{"compound": "Sc3RhCu2", "space_group": "P-3m1", "system": "(10-10) surface, 7.8 Å film", "method": "r²SCAN", "surface formation energy [J/m^2]": 1.66}
{"compound": "orthorhombic Ni1 Si1 Zr1(100) slab", "space_group": "Pnma, no. 62", "system": "half a plane of Zr termination above half a plane of Zr and Ni", "method": "r²SCAN", "surface formation energy [J/m^2]": 2.52}
{"compound": "orthorhombic Cd1 Ge1 In2 N4(010) slab", "space_group": "Pmn21, no. 31", "method": "r²SCAN", "surface formation energy [J/m^2]": 1.44}
{"compound": "monoclinic B1 La1 S3(100) slab", "space_group": "P21/m, no. 11", "system": "15.1 Å film", "method": "LAK", "remark": "doubtful: it includes the strain energy of another functional's geometry", "surface formation energy [J/m^2]": 0.29}